{"compound": "ThRhGa", "space_group": "P-62m", "method": "PBEsol + SOC", "ħω_ph at 50% of cumulative ρ(77 K) [meV]": 12}
{"compound": "TbNi4Si", "space_group": "Cmmm", "method": "DFT (r2SCAN)", "ħω_ph at 50% of cumulative ρ(77 K) [meV]": 17}
{"compound": "CsCl-type TaW", "method": "DFT (r2SCAN)", "ħω_ph at 50% of cumulative ρ(77 K) [meV]": 18}
{"compound": "Ho2Au2In", "space_group": "P4/mbm", "method": "DFT (r2SCAN)", "ħω_ph at 50% of cumulative ρ(77 K) [meV]": 6.4}
{"compound": "B13C2", "space_group": "R-3m", "method": "DFT (r2SCAN)", "ħω_ph at 50% of cumulative ρ(77 K) [meV]": 28}
{"compound": "perovskite-type ScRh3B", "method": "DFT (r2SCAN)", "ħω_ph at 50% of cumulative ρ(77 K) [meV]": 15}
{"compound": "Y5GaSe4", "space_group": "I4/m", "method": "DFT (r2SCAN)", "ħω_ph at 50% of cumulative ρ(77 K) [meV]": 15}
{"compound": "Zr2NiP2", "space_group": "P63/mmc", "method": "DFT (r2SCAN)", "ħω_ph at 50% of cumulative ρ(77 K) [meV]": 18}
{"compound": "SrCaNi2In4", "space_group": "Amm2", "method": "DFT (r2SCAN)", "ħω_ph at 50% of cumulative ρ(77 K) [meV]": 11}
{"compound": "Sc10Ge3Si3", "space_group": "P-62m", "method": "DFT (r2SCAN)", "ħω_ph at 50% of cumulative ρ(77 K) [meV]": 16}
{"compound": "SrIrP", "space_group": "P213", "method": "PBEsol + SOC", "ħω_ph at 50% of cumulative ρ(77 K) [meV]": 10}
{"compound": "ScZr3N4", "space_group": "Pm-3m", "method": "DFT (r2SCAN)", "ħω_ph at 50% of cumulative ρ(77 K) [meV]": 22}
{"compound": "Mg2Rh4GaSn", "space_group": "P4/mmm", "method": "PBEsol + SOC", "ħω_ph at 50% of cumulative ρ(77 K) [meV]": 16}
{"compound": "Heusler Ni2ZrIn", "space_group": "Fm-3m", "method": "DFT (r2SCAN)", "ħω_ph at 50% of cumulative ρ(77 K) [meV]": 9.9}
{"compound": "Sc5AsS5", "space_group": "C2/m", "method": "DFT (r2SCAN)", "ħω_ph at 50% of cumulative ρ(77 K) [meV]": 22}
{"compound": "Sc2Pt", "space_group": "Pnma", "method": "PBEsol + SOC", "ħω_ph at 50% of cumulative ρ(77 K) [meV]": 8.9}
{"compound": "Re3As7", "space_group": "Im-3m", "method": "DFT (r2SCAN)", "ħω_ph at 50% of cumulative ρ(77 K) [meV]": 13}
{"compound": "Ni2Si", "space_group": "P-62m", "method": "DFT (r2SCAN)", "ħω_ph at 50% of cumulative ρ(77 K) [meV]": 17}
{"compound": "BaIrIn2", "space_group": "Cmcm", "method": "DFT (r2SCAN)", "ħω_ph at 50% of cumulative ρ(77 K) [meV]": 8.5}
{"compound": "ZrCu2Zn3", "space_group": "P6/mmm", "method": "DFT (r2SCAN)", "ħω_ph at 50% of cumulative ρ(77 K) [meV]": 8.8}
{"compound": "ScCuGa2", "space_group": "Cmcm", "method": "DFT (r2SCAN)", "ħω_ph at 50% of cumulative ρ(77 K) [meV]": 13}
{"compound": "TiCuSi", "space_group": "Pnma", "method": "DFT (r2SCAN)", "ħω_ph at 50% of cumulative ρ(77 K) [meV]": 18}
{"compound": "La2Ni3Si2", "space_group": "P21/c", "method": "DFT (PBEsol)", "ħω_ph at 50% of cumulative ρ(77 K) [meV]": 10}